When monoclinic Zn2Be11S12 (space group C2/c) is calculated with r²SCAN, the shear modulus is 59 GPa and the Young's modulus is 144 GPa.